DFT results

trigonal SiGe2C (P3m1, trigonal) by rev-vdW-DF2 => N(E) within ~0.2 eV of EF 0.285 states/eV per atom
Al4N2PSb (Pm), +1.5% uniaxial strain along [001], other dimensions held by DFT-HSE06 => N(E) within ~0.2 eV of EF 0.096 states/eV per atom
tetragonal La2Pt5Si2 (P4/mmm, tetragonal) by PBEsol+SOC => N(E) within ~0.2 eV of EF 0.483 states/eV per atom
cubic Hf3AuN (Pm-3m, cubic), (110) plane strained biaxially by +2%, remaining dimensions unchanged by OFR2 => N(E) within ~0.2 eV of EF 0.535 states/eV per atom, total energy per atom referenced to zero strain 16.34 meV per atom, average in-plane stress (σxx + σyy)/2 (tensile > 0) 7.884 GPa
tetragonal AgPtCu (P4/nmm, tetragonal) by DFT-HSE06 => N(E) within ~0.2 eV of EF 0.262 states/eV per atom, G_VRH 37.10 GPa, VRH Young's modulus 102.6 GPa, elastic tensor component C11 210.5 GPa, elastic tensor component C12 85.99 GPa, elastic tensor component C13 142.7 GPa
TiRh7 (Fm-3m), -1% biaxial strain in the (110) plane by WC (remark: doubtful: the k-mesh, or the interpolation on it, may be too coarse) => N(E) within ~0.2 eV of EF 0.869 states/eV per atom
monoclinic Sc2CuC2 (C2/m, monoclinic) by MGGAC => N(E) within ~0.2 eV of EF 0.317 states/eV per atom
tetragonal Nb2MoRu (P4/mmm, tetragonal) by DFT-r2SCAN => N(E) within ~0.2 eV of EF 0.426 states/eV per atom, Fermi-surface average of vF 4.187 10⁵ m/s
tetragonal Ag2Cu5 (I4/mmm, tetragonal) by DFT-PBEsol => N(E) within ~0.2 eV of EF 0.297 states/eV per atom
rhombohedral TaNb2W4Cr (R-3m, rhombohedral) by GAM => N(E) within ~0.2 eV of EF 0.613 states/eV per atom
Mg3AgCu2 (P4/mmm), (110) surface, 8.8 Å film by TASK (remark: doubtful) => N(E) within ~0.2 eV of EF 0.348 states/eV per atom
hexagonal Mo3WN4 (P-6m2, hexagonal), uniaxially strained by +1.6% along [11-20] by DFT-PBEsol => N(E) within ~0.2 eV of EF 0.529 states/eV per atom, total energy per atom referenced to zero strain 4.250 meV per atom, uniaxial stress (+ tensile, − compressive) 8.411 GPa